First-principles data

crystal	space group	theory	remark	total magnetic moment [μB/formula unit]
Ag3Cr3SeS2Te3	Cm	DFT (LDA)	another spin order may be lower	9.00
trigonal HfW2Be2C4	P-3m1	DFT-HSE06	-	0.00
K3YSi2O7	P63/mmc	DFT-r2SCAN	-	0.00
hexagonal Sr3SiO	P63/m	DFT-HSE06	-	0.00
LiBaN	P63/mmc	DFT-PBE	-	0.00
trigonal TlAl2N2	P3m1	DFT-r2SCAN	-	0.00
MnFe4Co3	Pmm2	HSEsol	doubtful: it relaxed to a cell whose proportions differ from the given one's by over 8%; another spin order may be lower	20.65
rhombohedral MnWF6	R-3	r²SCAN+U	-	3.00
orthorhombic Fe5Ga	Cmmm	DFT-r2SCAN	-	13.1
tetragonal ScRu2Co	P4/mmm	DFT (LDA)	-	0.00
Cs3AgI2	P-3m1	DFT-r2SCAN	-	0.00
tetragonal AcAg2Cd8Tl	I41/amd	DFT-r2SCAN	-	0.00
InGeSe	R-3m	r²SCAN+rVV10	-	0.00
tetragonal HoCuSb2	P4/nmm	r²SCAN+rVV10	4f moments left out	0.00
wurtzite-derived Zn2SbN3	-	r²SCAN+rVV10	-	0.00
orthorhombic FeICl	I212121	r²SCAN+U	-	0.00
rock-salt AgF	Fm-3m	r²SCAN+rVV10	-	0.00
tetragonal Ag2CdZn	P4/mmm	DFT-r2SCAN	-	0.00
rhombohedral LiPaSe2	R-3m	DFT-r2SCAN	-	0.00
Fe10MnCo	P-1	DFT-r2SCAN	doubtful: the run may have ended in a false, metastable or unconverged electronic or spin state; another spin order may be lower	27.23
trigonal AlSb	P-3m1	DFT-PBE	-	0.00
Sm3Cu3Sb4	I-43d	DFT-PBE	4f moments left out	0.00
hexagonal Pr4Pt3Te	P63/mmc	r²SCAN+rVV10	4f moments left out	0.00
ceria (CeO2)	Fm-3m	r²SCAN+rVV10	-	0.00